Si0.183C0.699N0.118:H glass (7 at.% H, 2.891 g/cc) was studied in r2SCAN+rVV10 (remark: a learned potential made the glass; the alloy has partly unmixed; this method failed its lab check; its conductivities tend to be low), where its κ at 300 K in the Allen-Feldman model equals 1.48 W m-1 K-1 and its thermal diffusivity (300 K) equals 0.708 mm²/s.

Within r2SCAN+rVV10, aluminum zirconium oxide glass (Zr/(Al+Zr) = 0.2) (remark: a learned potential made the glass; this method failed its lab check; its conductivities tend to be low) is found to have a κ at 300 K in the Allen-Feldman model of 1.32 W m-1 K-1 and a thermal diffusivity (300 K) of 0.529 mm²/s.

Within r2SCAN+rVV10, IGTO glass (Ga:In:Sn = 36:33:31) (remark: a learned potential made the glass; this method failed its lab check; its conductivities tend to be low) is found to have a κ at 300 K in the Allen-Feldman model of 0.803 W m-1 K-1 and a thermal diffusivity (300 K) of 0.323 mm²/s.

Within r2SCAN+rVV10, Hf-Ti-Si-O glass (cation ratio Hf:Ti:Si = 77:13:10) (remark: a learned potential made the glass; this method failed its lab check; its conductivities tend to be low) is found to have a κ at 300 K in the Allen-Feldman model of 0.791 W m-1 K-1 and a thermal diffusivity (300 K) of 0.319 mm²/s.

Sb–Te–S glass (15 at.% Sb, 65 at.% Te and 20 at.% S) was studied in r2SCAN+rVV10 (remark: a learned potential made the glass; this method failed its lab check; its conductivities tend to be low), where its κ at 300 K in the Allen-Feldman model equals 0.147 W m-1 K-1 and its thermal diffusivity (300 K) equals 0.123 mm²/s.

tin indium gallium zinc oxide glass (In/(Sn+In+Ga+Zn) = 0.2, Ga/(Sn+In+Ga+Zn) = 0.14, Zn/(Sn+In+Ga+Zn) = 0.09) was studied in r2SCAN+rVV10 (remark: a learned potential made the glass; this method failed its lab check; its conductivities tend to be low), where its κ at 300 K in the Allen-Feldman model equals 0.834 W m-1 K-1 and its thermal diffusivity (300 K) equals 0.329 mm²/s.

Within r2SCAN+rVV10, amorphous Hf56La37Si7 oxide (remark: a learned potential made the glass; this method failed its lab check; its conductivities tend to be low) is found to have a κ at 300 K in the Allen-Feldman model of 0.732 W m-1 K-1 and a thermal diffusivity (300 K) of 0.319 mm²/s.

Within r2SCAN+rVV10, Si0.289C0.578N0.133:H glass (17 at.% H, 2.018 g/cc) (remark: a learned potential made the glass; this method failed its lab check; its conductivities tend to be low) is found to have a κ at 300 K in the Allen-Feldman model of 0.841 W m-1 K-1 and a thermal diffusivity (300 K) of 0.497 mm²/s.

tin zinc zirconium oxide glass (Zn/(Sn+Zn+Zr) = 0.3, Zr/(Sn+Zn+Zr) = 0.23) was studied in r2SCAN+rVV10 (remark: a learned potential made the glass; this method failed its lab check; its conductivities tend to be low), where its κ at 300 K in the Allen-Feldman model equals 0.885 W m-1 K-1 and its thermal diffusivity (300 K) equals 0.346 mm²/s.

niobium titanium hafnium zirconium oxide glass (Ti/(Nb+Ti+Hf+Zr) = 0.19, Hf/(Nb+Ti+Hf+Zr) = 0.13, Zr/(Nb+Ti+Hf+Zr) = 0.08) was studied in r2SCAN+rVV10 (remark: a learned potential made the glass; this method failed its lab check; its conductivities tend to be low), where its κ at 300 K in the Allen-Feldman model equals 0.847 W m-1 K-1 and its thermal diffusivity (300 K) equals 0.365 mm²/s.

Within r2SCAN+rVV10, Si9C glass (2.368 g/cc) (remark: a learned potential made the glass; this method failed its lab check; its conductivities tend to be low) is found to have a κ at 300 K in the Allen-Feldman model of 0.792 W m-1 K-1 and a thermal diffusivity (300 K) of 0.458 mm²/s.

Within r2SCAN+rVV10, silicon lanthanum oxide glass (La/(Si+La) = 0.38) (remark: a learned potential made the glass; this method failed its lab check; its conductivities tend to be low) is found to have a κ at 300 K in the Allen-Feldman model of 0.626 W m-1 K-1 and a thermal diffusivity (300 K) of 0.318 mm²/s.

Ge–Sb–Se glass (6 at.% Ge, 34 at.% Sb and 60 at.% Se) was studied in r2SCAN+rVV10 (remark: a learned potential made the glass; this method failed its lab check; its conductivities tend to be low), where its κ at 300 K in the Allen-Feldman model equals 0.164 W m-1 K-1 and its thermal diffusivity (300 K) equals 0.128 mm²/s.